Computed values

InBN2 [P3m1] / PET-OMAD-S (machine-learned potential) / volume of the unit cell 41.89 Å³ / number of atoms in the cell 4 / volume per atom 10.47 Å³